1. GaIn5Li6 [P3m1]: SevenNet-0 (machine-learned potential) unit cell volume (Z = 1) 237.8 Å³, volume per atom 19.82 Å³
2. SrPb3Se4 [Cmmm]: r2SCAN meta-GGA cell volume V (Z = 2) 478.7 Å³, volume per atom 29.92 Å³
3. V2LiO5 [P2_1/m]: r2SCAN+U volume of the unit cell 212.0 Å³, number of atoms in the cell 16, volume per atom 13.25 Å³
4. Cs3Sb2Br9 [P-3m1]: r2SCAN+rVV10 cell volume V (Z = 1) 513.1 Å³
5. Si: DFT (PBEsol) unit cell volume 160.4 Å³, number of atoms in the cell 8
6. WFe5Si4 [P4/mmm]: HSE12s unit cell volume 103.4 Å³, number of atoms in the cell 10, volume per atom 10.34 Å³
7. BaS2 [Immm]: SevenNet-l3i5 (machine-learned potential) unit cell volume 185.6 Å³, number of atoms in the cell 6
8. TlHfO2F [Pnma]: r2SCAN+rVV10 volume of the conventional unit cell 308.6 Å³, number of atoms in the cell 20
9. ZnNiAuLa [R3m]: PET-OMat-S (machine-learned potential) unit cell volume (hexagonal axes, Z = 3) 246.7 Å³, volume per atom 20.56 Å³
10. Hf2ScN2 [Immm]: r2SCAN meta-GGA cell volume V (Z = 2) 140.4 Å³
11. SnZnSeTe [R3m]: SevenNet-l3i5 (machine-learned potential) (remark: doubtful: it relaxed to a cell whose proportions differ from the given one's by over 8%) unit-cell volume (hexagonal axes) 350.6 Å³, number of formula units Z 3, volume per atom 29.22 Å³
12. PdPt2Si [I4/mcm]: r2SCAN meta-GGA cell volume V (16 atoms) 234.6 Å³
13. SnVSe4 [P2/m]: PBE+D3(BJ) unit cell volume 134.3 Å³, number of formula units Z 1
14. IrCoMnGe [F-43m]: r2SCAN meta-GGA unit cell volume (Z = 4) 207.8 Å³
15. Cu6NiCo3Pt2 [Cm]: MACE-MPA-0 (machine-learned potential) volume of the conventional unit cell 298.3 Å³, number of atoms in the cell 24
16. MgO [Fm-3m]: r2SCAN meta-GGA volume of the unit cell 74.32 Å³, number of formula units Z 4
17. PdPt2As2 [R-3m]: PET-OMat-S (machine-learned potential) volume of the unit cell (hexagonal axes) 268.5 Å³, number of formula units Z 3
18. Ti2CGe MAX phase: WC volume of the unit cell 104.3 Å³, number of formula units Z 2, volume per atom 13.03 Å³
19. LiNaHSiB3O8 [P2_1/c]: DFT-LDA unit cell volume (60 atoms) 565.8 Å³
20. Pt3Mo [Pmmn]: r2SCAN meta-GGA cell volume V 121.6 Å³, number of formula units Z 2
21. TiTaAl6 [Cmmm]: EAM (force field) volume of the unit cell 268.4 Å³, number of atoms in the cell 16
22. Sc2Ca6O [Fm-3m]: vdW-DF3-opt1 cell volume V 1058 Å³, number of atoms in the cell 36, volume per atom 29.40 Å³
23. CaSO4 [F-43m]: DFT (PBE) unit-cell volume 621.1 Å³, number of formula units Z 4, volume per atom 25.88 Å³
24. CrZnCsSe3 [P2_1/m]: r2SCAN+rVV10 unit cell volume (12 atoms) 319.0 Å³
25. CuKO [Cmcm]: DFT (PBE) cell volume V 268.4 Å³, number of formula units Z 4
26. FeMgPr2O6 [C2/m]: r2SCAN meta-GGA volume of the conventional unit cell (20 atoms) 235.0 Å³
27. Zn5S3Te2 [Imm2]: BEEF-vdW volume of the conventional unit cell (20 atoms) 480.7 Å³
28. InSc6N7 [R-3m]: PET-OMat-S (machine-learned potential) unit-cell volume (hexagonal axes, Z = 3) 493.2 Å³, volume per atom 11.74 Å³
29. ZnCu2ICl3 [Cm]: r2SCAN meta-GGA volume of the unit cell 337.1 Å³, number of atoms in the cell 14
30. C3H3O3F4 [C2/c]: r2SCAN+rVV10 cell volume 1045 Å³, number of atoms in the cell 104, volume per atom 10.05 Å³
31. V3Te4 [C2/m]: DFT (PBE) unit cell volume (14 atoms) 326.8 Å³
32. BaSi2O2N2 [Pbcn]: r2SCAN+rVV10 unit cell volume 366.8 Å³, number of atoms in the cell 28